crystal	space group	functional	lowest zone-centre optic mode frequency (negative when imaginary) [cm-1]
monoclinic AgBO<sub>2</sub>	#15	HSE06+D3	77.91
orthorhombic NiAl<sub>2</sub>	#71	PBEsol	204.3